When ZnSc4Se2S (space group P2/m) is calculated with r²SCAN, the energy width ΔE of the hyperbolic window is 0.00 eV and the mean ε2 over 800–2500 nm (interband only, no Drude term) is 24.